* YbFe4Al8 (space group I4/mmm): r2SCAN meta-GGA m(Yb) 0.10 μB, m(Fe) 2.04 μB
* AcInPuO6 (space group P-31c): r2SCAN+U m(Pu) 2.17 μB, m(O) -0.09 μB